| crystal | space group | method | cell volume [Å³] | number of atoms in the cell |
|---|---|---|---|---|
| BaMgBiH | P4/nmm | SevenNet-l3i5 (machine-learned potential) | 220.9 | 8 |